Calculated properties

At the DFT-r2SCAN level, LaYO4 (space group Cm) shows a unit cell volume (Z = 2) of 169.7 Å³.